| Crystal | Symmetry | Theory | Result | observed |
|---|---|---|---|---|
| YGa₂BO₆ | C2/c | r2SCAN shifted to the HSE06 gap | refractive index at long wavelengths 1.79; electronic permittivity 3.20; refractive index at 589 nm 1.81; birefringence at long wavelengths 0.056; birefringence at 589 nm 0.058; Abbe number 52 | - |
| NiIn₂GeO₆ | R3 | r2SCAN+U shifted to the HSE06 gap | refractive index at long wavelengths 2.01; electronic permittivity 4.03; refractive index at 589 nm 2.05; birefringence at long wavelengths 0.044; birefringence at 589 nm 0.045; Abbe number 30 | - |
| PaF5 | I4/m | r2SCAN shifted to the HSE06 gap + spin-orbit coupling | refractive index at long wavelengths 1.57; electronic permittivity 2.46; refractive index at 589 nm 1.58; birefringence at long wavelengths 0.089; birefringence at 589 nm 0.093; Abbe number 67 | - |
| C₆H₁₃N₃O₁₁P₂Zn₂ | P-1 | r2SCAN+rVV10 shifted to the HSE06 gap | refractive index at long wavelengths 1.62; electronic permittivity 2.62; refractive index at 589 nm 1.63; birefringence at long wavelengths 0.084; birefringence at 589 nm 0.090; Abbe number 54 | - |
| CaLaGa₃O₇ | Cmm2 | r2SCAN shifted to the HSE06 gap | refractive index at long wavelengths 1.81; electronic permittivity 3.28; refractive index at 589 nm 1.84; birefringence at long wavelengths 0.048; birefringence at 589 nm 0.050; Abbe number 42 | - |
| CaCuSF | P4/nmm | r2SCAN shifted to the HSE06 gap | refractive index at long wavelengths 2.26; electronic permittivity 5.12; refractive index at 589 nm 2.37; birefringence at long wavelengths 0.096; birefringence at 589 nm 0.130; Abbe number 14 | - |
| Mn₂GeO₄ | Pbam | r2SCAN+U shifted to the HSE06 gap | refractive index at long wavelengths 2.00; electronic permittivity 3.99; refractive index at 589 nm 2.04; birefringence at long wavelengths 0.027; birefringence at 589 nm 0.028; onset of direct absorption at 1 per μm 3.73 eV | refractive index 2.04 (high-pressure form, orthorhombic, mean index) |
| KCu₂TeCl₈ | P-1 | r2SCAN+rVV10 shifted to the HSE06 gap | refractive index at long wavelengths 2.32; electronic permittivity 5.40; refractive index at 589 nm 2.03; birefringence at long wavelengths 0.572; birefringence at 589 nm 0.281; onset of direct absorption at 1 per μm 0.90 eV | - |
| Bi3TiSbO9 | P21 | r2SCAN shifted to the HSE06 gap + spin-orbit coupling | refractive index at long wavelengths 2.32; electronic permittivity 5.38; refractive index at 589 nm 2.40; birefringence at long wavelengths 0.044; birefringence at 589 nm 0.052; Abbe number 22 | - |
| Sc₄Ti₃O₁₂ | P1 | r2SCAN shifted to the HSE06 gap | refractive index at long wavelengths 2.20; electronic permittivity 4.82; refractive index at 589 nm 2.26; birefringence at long wavelengths 0.072; birefringence at 589 nm 0.080; Abbe number 27 | - |
| LiAg₃O₂ | Ibam | r2SCAN shifted to the HSE06 gap | refractive index at long wavelengths 2.51; electronic permittivity 6.29; refractive index at 589 nm 2.74; birefringence at long wavelengths 0.061; birefringence at 589 nm 0.101; onset of direct absorption at 1 per μm 2.41 eV | - |
| Na₂NpTaN₄ | P2/m | r2SCAN shifted to the HSE06 gap | refractive index at long wavelengths 2.71; electronic permittivity 7.32; refractive index at 589 nm 3.12; birefringence at long wavelengths 0.777; birefringence at 589 nm 1.421; onset of direct absorption at 1 per μm 2.29 eV | - |
| RbAgZrBr₆ | P-31c | r2SCAN+rVV10 shifted to the HSE06 gap | refractive index at long wavelengths 1.89; electronic permittivity 3.56; refractive index at 589 nm 1.96; birefringence at long wavelengths 0.040; birefringence at 589 nm 0.060; Abbe number 14 | - |
| BaPbTeSe | P4/mmm | r2SCAN shifted to the HSE06 gap + spin-orbit coupling | refractive index at long wavelengths 3.80; electronic permittivity 14.4; refractive index at 589 nm 4.31; birefringence at long wavelengths 0.846; birefringence at 589 nm 0.250; onset of direct absorption at 1 per μm 0.60 eV | - |
| C10H10N2NaO4ReS2 | P-1 | r2SCAN+rVV10 shifted to the HSE06 gap | refractive index at long wavelengths 1.92; electronic permittivity 3.71; refractive index at 589 nm 1.99; birefringence at long wavelengths 0.335; birefringence at 589 nm 0.385; Abbe number 19 | - |
| KYP2Se6 | P212121 | r2SCAN+rVV10 shifted to the HSE06 gap | refractive index at long wavelengths 2.52; electronic permittivity 6.37; refractive index at 589 nm 2.72; birefringence at long wavelengths 0.073; birefringence at 589 nm 0.073; Abbe number 9.1 | - |
| RbBa2Mg2F9 | R3m | r2SCAN shifted to the HSE06 gap | refractive index at long wavelengths 1.51; electronic permittivity 2.27; refractive index at 589 nm 1.51; birefringence at long wavelengths 0.002; birefringence at 589 nm 0.002; Abbe number 100 | - |
| ScGaTe3 | Pnma | r2SCAN+rVV10 shifted to the HSE06 gap | refractive index at long wavelengths 3.02; electronic permittivity 9.13; refractive index at 589 nm 3.56; birefringence at long wavelengths 0.114; birefringence at 589 nm 0.075; onset of direct absorption at 1 per μm 1.63 eV | - |
| C4H4CdN6S4 | C2/c | r2SCAN+rVV10 shifted to the HSE06 gap | refractive index at long wavelengths 2.00; electronic permittivity 4.01; refractive index at 589 nm 2.08; birefringence at long wavelengths 0.479; birefringence at 589 nm 0.561; Abbe number 17 | - |
| BaCaB2O5 | P21/c | r2SCAN shifted to the HSE06 gap | refractive index at long wavelengths 1.67; electronic permittivity 2.78; refractive index at 589 nm 1.68; birefringence at long wavelengths 0.046; birefringence at 589 nm 0.048; Abbe number 62 | - |
| RbMnInCl₄ | P2₁/m | r2SCAN+U+rVV10 shifted to the HSE06 gap | refractive index at long wavelengths 1.85; electronic permittivity 3.43; refractive index at 589 nm 1.92; birefringence at long wavelengths 0.040; birefringence at 589 nm 0.064; Abbe number 16 | - |
| Ba₅Y₈Co₄O₂₁ | I4/m | r2SCAN+U shifted to the HSE06 gap | refractive index at long wavelengths 2.01; electronic permittivity 4.06; refractive index at 589 nm 2.06; birefringence at long wavelengths 0.029; birefringence at 589 nm 0.034; Abbe number 33 | - |
| Sn3PS4F3 | R3 | r2SCAN shifted to the HSE06 gap | refractive index at long wavelengths 2.13; electronic permittivity 4.53; refractive index at 589 nm 2.24; birefringence at long wavelengths 0.094; birefringence at 589 nm 0.122; Abbe number 13 | - |
| K₄IBr₃ | Cmmm | r2SCAN+rVV10 shifted to the HSE06 gap | refractive index at long wavelengths 1.65; electronic permittivity 2.71; refractive index at 589 nm 1.67; birefringence at long wavelengths 0.001; birefringence at 589 nm 0.001; Abbe number 34 | - |
| Li2PdNpO6 | R3 | r2SCAN shifted to the HSE06 gap | refractive index at long wavelengths 2.54; electronic permittivity 6.46; refractive index at 589 nm 2.72; birefringence at long wavelengths 0.037; birefringence at 589 nm 0.032; onset of direct absorption at 1 per μm 3.03 eV | - |
| Cs₂La₂Te₃S | P3m1 | r2SCAN+rVV10 shifted to the HSE06 gap | refractive index at long wavelengths 2.37; electronic permittivity 5.62; refractive index at 589 nm 2.62; birefringence at long wavelengths 0.090; birefringence at 589 nm 0.170; onset of direct absorption at 1 per μm 2.64 eV | - |
| TlBe₂MoF₈ | R-3 | r2SCAN+U shifted to the HSE06 gap | refractive index at long wavelengths 1.58; electronic permittivity 2.49; refractive index at 589 nm 1.60; birefringence at long wavelengths 0.002; birefringence at 589 nm 0.003; Abbe number 43 | - |
| In₂SiSeS₂ | C2/m | r2SCAN+rVV10 shifted to the HSE06 gap | refractive index at long wavelengths 3.00; electronic permittivity 9.01; refractive index at 589 nm 3.65; birefringence at long wavelengths 0.207; birefringence at 589 nm 0.346; onset of direct absorption at 1 per μm 1.58 eV | - |
| KCrGeSe₃ | P2₁/m | r2SCAN+rVV10 shifted to the HSE06 gap | refractive index at long wavelengths 3.01; electronic permittivity 9.06; refractive index at 589 nm 3.60; birefringence at long wavelengths 0.828; birefringence at 589 nm 1.538; onset of direct absorption at 1 per μm 1.35 eV | - |
| C₄H₄CaO₆ | C2/c | r2SCAN+rVV10 shifted to the HSE06 gap | refractive index at long wavelengths 1.64; electronic permittivity 2.71; refractive index at 589 nm 1.66; birefringence at long wavelengths 0.113; birefringence at 589 nm 0.117; Abbe number 62 | - |
| Cs₂TlHCl₆ | I4mm | r2SCAN+rVV10 shifted to the HSE06 gap | refractive index at long wavelengths 1.79; electronic permittivity 3.20; refractive index at 589 nm 1.84; birefringence at long wavelengths 0.042; birefringence at 589 nm 0.055; Abbe number 19 | - |
| BaZnP₂O₇ | P-1 | r2SCAN shifted to the HSE06 gap | refractive index at long wavelengths 1.67; electronic permittivity 2.78; refractive index at 589 nm 1.68; birefringence at long wavelengths 0.026; birefringence at 589 nm 0.027; Abbe number 75 | - |